DFT results

crystal & space group & case & method & remark & result \\
\hline
Pd5AgAs & P4/mmm & - & r²SCAN & - & bulk resistivity times mean free path along the axis where the product is largest 13.9 ×10⁻¹⁶ Ω m² \\
cubic VN(100)/cubic AcH2(110) & - & - & r²SCAN+rVV10 & - & work of separation 1.34 J/m2; shortest distance across the interface 2.57 angstrom; CPD 1.93 eV \\
Dy2Ni12P7 & P-6 & - & r²SCAN & - & interband contribution to ε_2 at 3 eV 11; interband contribution to ε_2 at 5 eV 7.0 \\
W2Al3 & P4/m & - & PET-MAD-S 1.6 (machine-learned potential) & - & bulk modulus 161 GPa \\
a-Ge33.33O66.67 (at.%) & - & Ta replacing Ge (Ta_Ge), ⟨…⟩ over sites & HSE & this method failed its lab check; a learned potential made the glass; only 2 of 6 sites gave a value & effective correlation energy U for charge state 0 -0.67 eV \\
Na5BiO5 & C2/m & - & r²SCAN & - & density ρ 4.44 g cm⁻³; formation energy ΔE_cp relative to the most competing phases -23 meV per atom; cohesion energy 3.50 eV atom⁻¹ \\
bilayer MgIn2Se4 & - & - & r²SCAN+rVV10 & this method failed a lab check: work of separation & work of separation 0.252 J/m2 \\
Li4CrOsO6 & C2 & - & r²SCAN+U & - & electric field gradient V_zz at Cr -0.33 ×10²¹ V/m²; asymmetry parameter η of the Cr EFG tensor 0.24; modulus of the chromium nuclear quadrupole coupling e²Qq/h 1.20 MHz; Cr NQR frequency ν_NQR (highest line) 0.608 MHz \\
Na2ZnTiO4 & I-4 & - & HSE & - & computed minimum vertical gap between the valence and conduction bands 5.78 eV; computed energy gap including spin-orbit interaction 5.16 eV \\
CoCu4Al5 & C2/m & (100) face, 20.0-Å-thick slab & SG4 & - & N(E) within ~0.2 eV of E_F 0.395 states/eV per atom \\
SrY2O4 & Cmcm & Y vacancy, in the growth that favours it most & r²SCAN with HSE06 band edges & - & defect formation energy at the valence band maximum (q = +3) 2.55 eV; defect formation energy at the valence band maximum (q = +2) 2.92 eV; defect formation energy at the valence band maximum (q = +1) 3.85 eV; defect formation energy at the valence band maximum (q = 0) 4.78 eV; defect formation energy at the valence band maximum (q = -2) 7.16 eV; defect formation energy at the valence band maximum (q = -3) 9.17 eV \\
a-TiO2/InAs insulator-semiconductor interface & - & - & dielectric-dependent PBE0 & a learned potential made the glass; this method failed its lab check & computed insulator bandgap E_g 4.661 eV \\
zircon-type LaVO4 & - & hole carriers & HSE06 + spin-orbit coupling & - & S (300 K, doping 1e+18 cm⁻³) 747 μV/K; S (300 K, doping 1e+19 cm⁻³) 549 μV/K; S (300 K, doping 1e+20 cm⁻³) 352 μV/K; S (300 K, doping 1e+21 cm⁻³) 162 μV/K \\
Zr2CrPt9 & P4/mmm & - & r²SCAN & - & plasma frequency 3.40 eV; root mean square (RMS) electron velocity on the Fermi surface 3.22 ×10⁵ m/s; ρ·λ 16.2 ×10⁻¹⁶ Ω m²; minimum plasma frequency 2.98 eV; ħω_p (max) 3.59 eV; resistivity scaling figure of merit ρλ for the best axis 14.2 ×10⁻¹⁶ Ω m² \\
NiPd2F8 & C2/m & - & r²SCAN+U shifted to the HSE06 gap & - & computed blueshift of the absorption onset from the bandgap 0.04 eV; energy at which direct absorption first reaches 10 per micrometre 2.68 eV; direct-transition absorption coefficient α(589 nm) 0.00 per μm; ideal PCE at 0.5 μm absorber thickness (direct transitions only) 9.8 % \\
Zn8TeSe7 & F-43m & - & r²SCAN & - & maximum Pockels coefficient r_max 2.98 pm/V; (n³r)_max 50.8 pm/V; highest n³r normalized by the relative permittivity in the field direction 5.22 pm/V; n 2.574 \\